O₄Sr₂W in I4/mmm by r²SCAN -> unit cell volume (14 atoms) 198.5 Å³